Simulation summary

| formula | symmetry | functional | unit cell volume [Å³] | number of formula units Z | volume per atom [Å³] |
|---|---|---|---|---|---|
| tantalum iron phosphide Ta4FeP | P4/mcc | r2SCAN | 187.3 | 2 | 15.61 |